{"formula": "RuWN2", "sg": "R3m", "xc": "rev-vdW-DF2", "net spin moment [μB per atom]": 0.00}
{"formula": "TiTcO₄", "sg": "Cmmm, orthorhombic", "xc": "r2SCAN+U", "net spin moment [μB per atom]": 0.00}
{"formula": "Ba2NiC2Te", "sg": "P2/c", "xc": "r2SCAN+rVV10", "net spin moment [μB per atom]": 0.00}
{"formula": "Pd₅TlAs", "sg": "P4/mmm, tetragonal", "xc": "r2SCAN+rVV10", "net spin moment [μB per atom]": 0.00}
{"formula": "NbS₂ICl", "sg": "C2/m, monoclinic", "xc": "r2SCAN+rVV10", "net spin moment [μB per atom]": 0.00}
{"formula": "RbSbF₆ (rubidium hexafluoroantimonate)", "sg": "I4₁, tetragonal", "xc": "DFT-PBE", "net spin moment [μB per atom]": 0.00}
{"formula": "NaBOTe", "sg": "Cmc2₁, orthorhombic", "xc": "r2SCAN+rVV10", "net spin moment [μB per atom]": 0.00}
{"formula": "InRe3Se4Br2", "sg": "C2/m", "xc": "r2SCAN+rVV10", "net spin moment [μB per atom]": 0.00}